DFT results

DFT-r2SCAN predicts that calcium manganese oxide (Ca2MnO4) (space group No. 139) has a ΘCW of -368 K.

DFT-r2SCAN gives Au3Bi2Ge (space group No. 44) a Bi quadrupolar coupling magnitude of 140 MHz and a Bi NQR frequency ν_NQR (highest line) of 23.3 MHz.